{"compound": "Ag3Mn3Se8V", "space_group": "#166", "method": "r²SCAN", "elastic stiffness coefficient c13 [GPa]": 48.70, "elastic stiffness coefficient c33 [GPa]": 80.67, "elastic stiffness coefficient c44 [GPa]": 12.20, "maximum spin magnetic moment on a single atom [Bohr magnetons]": 4.038, "Poisson's ratio (Voigt–Reuss–Hill average)": 0.377, "isotropic aggregate VP [km s⁻¹]": 3.691}
{"compound": "NaSSbSe", "space_group": "#160", "method": "GGA-PBEsol", "elastic stiffness coefficient c13 [GPa]": 22.00, "elastic stiffness coefficient c33 [GPa]": 72.27, "elastic stiffness coefficient c44 [GPa]": 12.96, "Poisson's ratio (Voigt–Reuss–Hill average)": 0.296, "isotropic aggregate VP [km s⁻¹]": 3.951, "transverse acoustic velocity vT in polycrystalline form [km s⁻¹]": 2.126}
{"compound": "Sr3CaS4", "space_group": "P4/mmm", "method": "r²SCAN", "elastic stiffness coefficient c13 [GPa]": 19.80, "elastic stiffness coefficient c33 [GPa]": 123.6, "elastic stiffness coefficient c44 [GPa]": 29.01, "Poisson's ratio (Voigt–Reuss–Hill average)": 0.225, "isotropic aggregate VP [km s⁻¹]": 5.532, "transverse acoustic velocity vT in polycrystalline form [km s⁻¹]": 3.297}
{"compound": "BaMnIrAs2", "space_group": "I-4m2", "method": "GGA-PBEsol", "remark": "not the ground state", "elastic stiffness coefficient c13 [GPa]": 62.68, "elastic stiffness coefficient c33 [GPa]": 101.1, "elastic stiffness coefficient c44 [GPa]": 40.74, "maximum spin magnetic moment on a single atom [Bohr magnetons]": 2.520, "Poisson's ratio (Voigt–Reuss–Hill average)": 0.294, "isotropic aggregate VP [km s⁻¹]": 3.977}
{"compound": "CsKLi2Te2", "space_group": "#99", "method": "GGA-PBEsol", "elastic stiffness coefficient c13 [GPa]": 11.59, "elastic stiffness coefficient c33 [GPa]": 19.29, "elastic stiffness coefficient c44 [GPa]": 6.73, "Poisson's ratio (Voigt–Reuss–Hill average)": 0.263, "isotropic aggregate VP [km s⁻¹]": 2.763, "transverse acoustic velocity vT in polycrystalline form [km s⁻¹]": 1.567}
{"compound": "LiSbSn", "space_group": "#156", "method": "vdW-DF-C09", "remark": "doubtful: it relaxed to a cell whose proportions differ from the given one's by over 8%", "elastic stiffness coefficient c13 [GPa]": 17.18, "elastic stiffness coefficient c33 [GPa]": 28.19, "elastic stiffness coefficient c44 [GPa]": 16.50, "Poisson's ratio (Voigt–Reuss–Hill average)": 0.283}
{"compound": "ordered Cd0.5Hg0.5Se", "space_group": "#123", "method": "r²SCAN", "elastic stiffness coefficient c13 [GPa]": 51.50, "elastic stiffness coefficient c33 [GPa]": 103.0, "elastic stiffness coefficient c44 [GPa]": 24.86, "Poisson's ratio (Voigt–Reuss–Hill average)": 0.337, "isotropic aggregate VP [km s⁻¹]": 3.496, "transverse acoustic velocity vT in polycrystalline form [km s⁻¹]": 1.735}
{"compound": "As2Co2HfZr", "space_group": "#115", "method": "BEEF-vdW", "elastic stiffness coefficient c13 [GPa]": 93.67, "elastic stiffness coefficient c33 [GPa]": 263.3, "elastic stiffness coefficient c44 [GPa]": 77.95, "Poisson's ratio (Voigt–Reuss–Hill average)": 0.272, "isotropic aggregate VP [km s⁻¹]": 5.354, "transverse acoustic velocity vT in polycrystalline form [km s⁻¹]": 2.996}
{"compound": "HfV2S4Se2", "space_group": "P-3m1", "method": "rVV10", "elastic stiffness coefficient c13 [GPa]": 15.76, "elastic stiffness coefficient c33 [GPa]": 43.77, "elastic stiffness coefficient c44 [GPa]": 12.86, "maximum spin magnetic moment on a single atom [Bohr magnetons]": 1.117, "Poisson's ratio (Voigt–Reuss–Hill average)": 0.254}
{"compound": "AlGa2LuO6", "space_group": "#148", "method": "GGA-PBEsol", "elastic stiffness coefficient c13 [GPa]": 80.72, "elastic stiffness coefficient c33 [GPa]": 270.5, "elastic stiffness coefficient c44 [GPa]": 69.68, "Poisson's ratio (Voigt–Reuss–Hill average)": 0.273, "isotropic aggregate VP [km s⁻¹]": 6.697, "transverse acoustic velocity vT in polycrystalline form [km s⁻¹]": 3.744}
{"compound": "MgHg2Zn2Se5", "space_group": "I-4m2", "method": "GGA-PBEsol", "elastic stiffness coefficient c13 [GPa]": 48.07, "elastic stiffness coefficient c33 [GPa]": 69.88, "elastic stiffness coefficient c44 [GPa]": 24.83, "Poisson's ratio (Voigt–Reuss–Hill average)": 0.351, "isotropic aggregate VP [km s⁻¹]": 3.600, "transverse acoustic velocity vT in polycrystalline form [km s⁻¹]": 1.725}
{"compound": "La2InTe", "space_group": "R-3m", "method": "HSE", "elastic stiffness coefficient c13 [GPa]": 42.50, "elastic stiffness coefficient c33 [GPa]": 78.62, "elastic stiffness coefficient c44 [GPa]": 44.06, "Poisson's ratio (Voigt–Reuss–Hill average)": 0.304, "isotropic aggregate VP [km s⁻¹]": 3.586, "transverse acoustic velocity vT in polycrystalline form [km s⁻¹]": 1.904}
{"compound": "I6In2LuRb", "space_group": "#146", "method": "r²SCAN", "elastic stiffness coefficient c13 [GPa]": 9.30, "elastic stiffness coefficient c33 [GPa]": 10.97, "elastic stiffness coefficient c44 [GPa]": 4.94, "Poisson's ratio (Voigt–Reuss–Hill average)": 0.424, "isotropic aggregate VP [km s⁻¹]": 1.753, "transverse acoustic velocity vT in polycrystalline form [km s⁻¹]": 0.638}
{"compound": "Fe3Ga2", "space_group": "#166", "method": "GGA-PBEsol", "elastic stiffness coefficient c13 [GPa]": 54.91, "elastic stiffness coefficient c33 [GPa]": 245.2, "elastic stiffness coefficient c44 [GPa]": 25.07, "maximum spin magnetic moment on a single atom [Bohr magnetons]": 1.910, "Poisson's ratio (Voigt–Reuss–Hill average)": 0.402, "isotropic aggregate VP [km s⁻¹]": 4.818}
{"compound": "AgSe2Y", "space_group": "#156", "method": "GGA-PBEsol", "elastic stiffness coefficient c13 [GPa]": 46.82, "elastic stiffness coefficient c33 [GPa]": 87.79, "elastic stiffness coefficient c44 [GPa]": 8.53, "Poisson's ratio (Voigt–Reuss–Hill average)": 0.385, "isotropic aggregate VP [km s⁻¹]": 3.782, "transverse acoustic velocity vT in polycrystalline form [km s⁻¹]": 1.635}
{"compound": "AlInScTi", "space_group": "#139", "method": "HSE", "elastic stiffness coefficient c13 [GPa]": 53.03, "elastic stiffness coefficient c33 [GPa]": 147.5, "elastic stiffness coefficient c44 [GPa]": 74.86, "maximum spin magnetic moment on a single atom [Bohr magnetons]": 1.458, "Poisson's ratio (Voigt–Reuss–Hill average)": 0.221, "isotropic aggregate VP [km s⁻¹]": 5.687}
{"compound": "MoPdV2", "space_group": "#123", "method": "HSE", "elastic stiffness coefficient c13 [GPa]": 148.4, "elastic stiffness coefficient c33 [GPa]": 338.8, "elastic stiffness coefficient c44 [GPa]": 72.24, "Poisson's ratio (Voigt–Reuss–Hill average)": 0.373, "isotropic aggregate VP [km s⁻¹]": 5.840, "transverse acoustic velocity vT in polycrystalline form [km s⁻¹]": 2.629}
{"compound": "RhRu", "space_group": "#187", "method": "r²SCAN", "elastic stiffness coefficient c13 [GPa]": 190.3, "elastic stiffness coefficient c33 [GPa]": 593.6, "elastic stiffness coefficient c44 [GPa]": 111.2, "Poisson's ratio (Voigt–Reuss–Hill average)": 0.295, "isotropic aggregate VP [km s⁻¹]": 6.422, "transverse acoustic velocity vT in polycrystalline form [km s⁻¹]": 3.464}
{"compound": "BaCuGaPd", "space_group": "#160", "method": "rev-vdW-DF2", "elastic stiffness coefficient c13 [GPa]": 26.80, "elastic stiffness coefficient c33 [GPa]": 79.70, "elastic stiffness coefficient c44 [GPa]": 11.57, "Poisson's ratio (Voigt–Reuss–Hill average)": 0.332, "isotropic aggregate VP [km s⁻¹]": 3.493, "transverse acoustic velocity vT in polycrystalline form [km s⁻¹]": 1.752}
{"compound": "RaAlO6I", "space_group": "P312", "method": "GGA-PBEsol", "elastic stiffness coefficient c13 [GPa]": 50.84, "elastic stiffness coefficient c33 [GPa]": 134.4, "elastic stiffness coefficient c44 [GPa]": 37.62, "Poisson's ratio (Voigt–Reuss–Hill average)": 0.295, "isotropic aggregate VP [km s⁻¹]": 5.170, "transverse acoustic velocity vT in polycrystalline form [km s⁻¹]": 2.786}
{"compound": "OsPt4Ni3", "space_group": "I4/mmm", "method": "GGA-PBEsol", "elastic stiffness coefficient c13 [GPa]": 213.5, "elastic stiffness coefficient c33 [GPa]": 365.5, "elastic stiffness coefficient c44 [GPa]": 144.2, "maximum spin magnetic moment on a single atom [Bohr magnetons]": 0.495, "Poisson's ratio (Voigt–Reuss–Hill average)": 0.312, "isotropic aggregate VP [km s⁻¹]": 4.906}